First-principles data

* ordered Cd₀.₅Zn₀.₅S₀.₅Se₀.₅ (space group P3m1): DFT (PBEsol) unit cell volume 93.48 Å³, number of atoms in the cell 4
* Mg₂Ni₂Sn (space group P4/mbm): DFT (PBE) unit cell volume 169.4 Å³, number of atoms in the cell 10
* CrVO₄ (chromium vanadate) (space group I4₁md): DFT (PBE) unit cell volume (24 atoms) 237.4 Å³
* Fe₂RhNi (space group P4/mmm): DFT (PBE) unit cell volume 100.4 Å³, number of atoms in the cell 8
* GeF4 (space group Fdd2): vdW-DF2 unit cell volume 658.4 Å³, number of atoms in the cell 40
* Ga₄B₆O₁₅ (space group R3): r2SCAN meta-GGA unit cell volume (hexagonal axes) 799.5 Å³, number of formula units Z 3
* YIn₂N₃ (space group Cmc2₁): r2SCAN meta-GGA unit cell volume 392.6 Å³, number of formula units Z 4
* Cs2SrPbF6 (space group Fm-3m): PET-MAD-S 1.6 (machine-learned potential) unit cell volume (Z = 4) 883.0 Å³
* NaScAg₂Cl₆ (space group R3): AM05 unit cell volume (hexagonal axes, Z = 3) 703.6 Å³
* OsP4 (space group C2221): DFT (PBEsol) unit cell volume (Z = 4) 308.9 Å³, volume per atom 15.44 Å³
* K₃La₃PuO₈ (space group R3̄m): r2SCAN meta-GGA unit cell volume (hexagonal axes) 874.4 Å³, number of formula units Z 3
* MgRh₄Al₃ (space group Im3̄m): DFT (PBEsol) unit cell volume (Z = 2) 213.8 Å³
* Sr2TiGeO6 (space group Fm-3m): rigid-ion Morse (force field) unit cell volume (40 atoms) 465.4 Å³
* hcp cadmium: vdW-DF-cx unit cell volume (2 atoms) 42.15 Å³
* Rb₆Hg₃F₁₄ (space group P3): r2SCAN meta-GGA unit cell volume 510.4 Å³, number of formula units Z 1
* Ru₅Si₃ (space group Pbam): r2SCAN meta-GGA unit cell volume 205.8 Å³, number of atoms in the cell 16
* Ba₄Pd (space group I4/mmm): r2SCAN+rVV10 unit cell volume 531.1 Å³, number of formula units Z 2
* NiPd4O5 (space group Cccm): r2SCAN+U unit cell volume (Z = 4) 486.8 Å³
* ScMn2Ga4 (space group I4/mmm): r2SCAN meta-GGA unit cell volume 218.0 Å³, number of formula units Z 2, volume per atom 15.57 Å³
* HfTaC (space group P3m1): r2SCAN meta-GGA unit cell volume (3 atoms) 44.73 Å³, volume per atom 14.91 Å³
* CuHg₂BS₄ (space group I4̄): r2SCAN meta-GGA unit cell volume 307.2 Å³, number of atoms in the cell 16
* Ca₂SCl₂ (space group R3̄m): rev-vdW-DF2 unit cell volume (hexagonal axes) 384.6 Å³, number of formula units Z 3
* H₂As₂ZrO₆ (space group P3̄m1): DFT-LDA unit cell volume 141.5 Å³, number of formula units Z 1, volume per atom 12.87 Å³
* AlSBr (space group C2/m): r2SCAN+rVV10 unit cell volume 309.9 Å³, number of atoms in the cell 12, volume per atom 25.82 Å³
* SnC (space group C2/m): DFT (PBE) unit cell volume (8 atoms) 135.7 Å³
* PmMgAg₂ (space group Fm3̄m): r2SCAN meta-GGA unit cell volume (16 atoms) 353.1 Å³, volume per atom 22.07 Å³
* Sr₃Ru₂O₇F₂ (space group P2/c): r2SCAN meta-GGA unit cell volume 359.2 Å³, number of atoms in the cell 28, volume per atom 12.83 Å³
* Na₂YLiI₅Br (space group P1): r2SCAN+D3(BJ)-ATM unit cell volume 357.6 Å³, number of formula units Z 1
* GaAlSb2 (space group R3m): DFT (PBEsol) unit cell volume (hexagonal axes, 12 atoms) 347.8 Å³
* CaLa2Pt9 (space group R-3m): r2SCAN meta-GGA unit cell volume (hexagonal axes, Z = 3) 688.3 Å³, volume per atom 19.12 Å³
* calcite calcium carbonate: r2SCAN+rVV10 unit cell volume (hexagonal axes, Z = 6) 365.1 Å³
* CaNiSnO₄ (space group Pnma): PBE+U unit cell volume 377.4 Å³, number of atoms in the cell 28